film of Pd(111) on LaInO3(010)
functional: r2SCAN+rVV10
metal–substrate distance: 1.86 Å